Simulation summary

r²SCAN gives CuGeAsTe [R3m] a unit-cell volume (hexagonal axes, 12 atoms) of 294.4 Å³.
PBEsol gives LiAgGeN₂ [#115] a unit-cell volume (5 atoms) of 59.26 Å³ and a volume per atom of 11.85 Å³.
PBEsol gives MoPt₅Cu₄ [#123] a unit-cell volume (Z = 1) of 135.8 Å³.
MACE-MPA-0 (machine-learned potential) gives Cr4AlN3 [P63/mmc] a unit-cell volume of 153.2 Å³ and a number of atoms in the cell of 16.
SevenNet-l3i5 (machine-learned potential) predicts that PtAuCd₂Ge₂ [#166] has a unit-cell volume (hexagonal axes) of 394.2 Å³ and a number of formula units Z of 3.
r2SCAN+rVV10 gives NaSCN [#62] a unit-cell volume (16 atoms) of 289.9 Å³.
PBEsol predicts that CdZn3Se4 [Amm2] has a unit-cell volume of 381.5 Å³ and a number of formula units Z of 2.
PBE gives Zr₄CoPt₁₅ [#123] a unit-cell volume (20 atoms) of 324.4 Å³.
r2SCAN+D3(BJ) gives C₁₄H₂₀AuF₁₂N₂O₂ [#13] a unit-cell volume of 974.7 Å³ and a number of atoms in the cell of 102.
HSEsol gives SrCuZnGaS₄ [#144] a unit-cell volume (24 atoms) of 499.0 Å³.
MACE-MPA-0 (a learned potential that was trained on PBE), at its own relaxed structure and not DFT's predicts that cotunnite-type CaH2 [Pnma] has a unit-cell volume (12 atoms) of 144.2 Å³.
PBEsol predicts that RbKMg2BiSb [C2] has a unit-cell volume (24 atoms) of 798.2 Å³ and a volume per atom of 33.26 Å³.